LiNi₆O₇ (R3̄, No. 148) was studied in r2SCAN meta-GGA, where its unit cell volume (hexagonal axes, Z = 3) equals 370.0 Å³.
Al₄Si₁₂C₁₅ (I4̄3m, No. 217) was studied in HSE06 hybrid DFT, where its unit cell volume (62 atoms) equals 691.3 Å³.
YAuAgIn (F4̄3m, No. 216) was studied in r2SCAN meta-GGA, where its unit cell volume equals 334.7 Å³, its number of atoms in the cell equals 16 and its volume per atom equals 20.92 Å³.
HfTaGe (P4/nmm, No. 129) was studied in DFT (PBEsol), where its unit cell volume (6 atoms) equals 107.3 Å³.
Within PET-OMat-S (machine-learned potential), SnGe₄Te₅ (Cm, No. 8) is found to have a unit cell volume of 588.5 Å³, a number of formula units Z of 2 and a volume per atom of 29.42 Å³.
CaGeF6 (Fm-3m) was studied in HSE06 hybrid DFT, where its unit cell volume equals 534.5 Å³, its number of formula units Z equals 4 and its volume per atom equals 16.70 Å³.
Ir₆ZnAl₅ (Cmmm, No. 65) was studied in r2SCAN meta-GGA, where its unit cell volume equals 321.1 Å³ and its number of formula units Z equals 2.
SnGe (P6₃mc, No. 186) was studied in DFT (PBE), where its unit cell volume equals 119.8 Å³ and its number of formula units Z equals 2.
orthorhombic calcium silicon nitride was studied in HSE06+D3, where its unit cell volume (64 atoms) equals 745.6 Å³.
Within r2SCAN+U+rVV10, TlBiFeO₃Cl (P4/nmm, No. 129) is found to have a unit cell volume of 237.2 Å³ and a number of formula units Z of 2.
Ca₄Al₂Si₂O₁₁ (R3̄c, No. 167) was studied in r2SCAN+rVV10, where its unit cell volume (hexagonal axes, 114 atoms) equals 1218 Å³.
Within DFT-LDA, Sb₂Sc₂Se₃Te₃ (Pm, No. 6) is found to have a unit cell volume of 502.5 Å³, a number of formula units Z of 2 and a volume per atom of 25.12 Å³.
Within r2SCAN meta-GGA, LiIr2O6 (P42/mnm) is found to have a unit cell volume (Z = 2) of 185.4 Å³.
ordered SnTe₀.₂₅S₀.₇₅ (Pm, No. 6) was studied in r2SCAN+rVV10, where its unit cell volume (8 atoms) equals 214.2 Å³.
Within r2SCAN meta-GGA, Ho₂IrGa₃ (Cm, No. 8) is found to have a unit cell volume of 231.8 Å³ and a number of atoms in the cell of 12.
CsCdBr₃ (cesium cadmium bromide) (Pm3̄m, No. 221) was studied in r2SCAN meta-GGA, where its unit cell volume (20 atoms) equals 679.6 Å³.
Within PET-OMat-S (machine-learned potential), La₂Cr₂C₃ (C2/m, No. 12) is found to have a unit cell volume of 207.5 Å³ and a number of formula units Z of 2.
Within HISS, ZrWSi (Pnma) is found to have a unit cell volume of 199.0 Å³ and a number of formula units Z of 4.
HfTa₂TiO₈ (P2/m, No. 10) was studied in MACE-MPA-0 (machine-learned potential), where its unit cell volume (12 atoms) equals 143.3 Å³.
wadsleyite (magnesium orthosilicate) was studied in DFT (PBEsol), where its unit cell volume (Z = 8) equals 541.6 Å³.
Within rev-vdW-DF2, ThW₂O₈ (thorium tungstate) (I4/m, No. 87) is found to have a unit cell volume of 425.3 Å³ and a number of atoms in the cell of 22.
Within PBE+D3(BJ), AlGaSb₂ (P4̄m2, No. 115) is found to have a unit cell volume of 117.0 Å³ and a number of formula units Z of 1.
Hg₅Se₄Te (I4̄m2, No. 119) was studied in DFT-LDA, where its unit cell volume equals 564.4 Å³ and its number of formula units Z equals 2.
Within r2SCAN meta-GGA, rock-salt indium monoselenide (Fm3̄m, No. 225) is found to have a unit cell volume of 201.5 Å³ and a number of atoms in the cell of 8.
Within r2SCAN meta-GGA, TaNbO4 (Pmmm) is found to have a unit cell volume of 141.4 Å³ and a number of formula units Z of 2.
Within DFT (PBE), SnGeSb₂Te₅ (Cm, No. 8) is found to have a unit cell volume (18 atoms) of 602.6 Å³.
Within r2SCAN+rVV10, Ba₃Ge₂As₄ (C2/c, No. 15) is found to have a unit cell volume of 1119 Å³ and a number of atoms in the cell of 36.
Within r2SCAN meta-GGA, Pd₁₅Se₂ (P4̄m2, No. 115) is found to have a unit cell volume (Z = 1) of 277.4 Å³ and a volume per atom of 16.32 Å³.
BaPdHgGa (R3m, No. 160) was studied in DFT (PBEsol), where its unit cell volume (hexagonal axes) equals 302.7 Å³, its number of atoms in the cell equals 12 and its volume per atom equals 25.22 Å³.
BeHgSi₂P₄ (I4̄, No. 82) was studied in r2SCAN meta-GGA, where its unit cell volume equals 301.3 Å³ and its number of atoms in the cell equals 16.
Within r2SCAN meta-GGA, Ag₇In₂ (P3̄m1, No. 164) is found to have a unit cell volume of 164.9 Å³ and a number of formula units Z of 1.
Within r2SCAN meta-GGA, LuMoO4 (C2/c) is found to have a unit cell volume (Z = 4) of 281.3 Å³.